tetragonal MnAs2F12 [I-42d, #122] was studied in PBE+U, where its cell volume equals 919.2 Å³, its number of atoms in the cell equals 60 and its volume per atom equals 15.32 Å³. Within DFT-HSE06, orthorhombic In2Ga3Sb2As3 [Imm2, #44] is found to have a cell volume of 549.1 Å³ and a number of formula units Z of 2. Within TPSS, tetragonal HfZrMoPt [P4mm, #99] is found to have a cell volume (4 atoms) of 72.53 Å³. Within DFT-HSE06, tetragonal HfAu2 [I4/mmm, #139] is found to have a cell volume of 110.3 Å³, a number of atoms in the cell of 6 and a volume per atom of 18.38 Å³. Within SevenNet-l3i5 (machine-learned potential), hexagonal CsYMn2O6 [P-6m2, #187] is found to have a cell volume (Z = 1) of 137.2 Å³. Within MACE-MPA-0+D3(BJ) (machine-learned potential), triclinic BiSb3P4Te4 [P1, #1] is found to have a cell volume of 338.3 Å³, a number of atoms in the cell of 12 and a volume per atom of 28.19 Å³. orthorhombic ordered GaP0.5As0.5 [Pmn21, #31] was studied in revPBE+D3(BJ), where its cell volume (8 atoms) equals 172.5 Å³. Within DFT-PBE, orthorhombic silver gallium selenide is found to have a cell volume of 412.8 Å³ and a number of formula units Z of 4. Within MS2, phenakite-type FLiBe is found to have a cell volume (hexagonal axes) of 1349 Å³ and a number of formula units Z of 18. trigonal ordered Cd0.75Mg0.25S0.25Te0.75 [P3m1, #156] was studied in DFT (LDA), where its cell volume (8 atoms) equals 245.2 Å³ and its volume per atom equals 30.65 Å³. D019 Fe3Sn [P63/mmc] was studied in DFT-r2SCAN, where its cell volume equals 113.2 Å³, its number of formula units Z equals 2 and its volume per atom equals 14.15 Å³. Within DFT-PBEsol, hexagonal Nb3SnO6 [P6322, #182] is found to have a cell volume (20 atoms) of 277.3 Å³.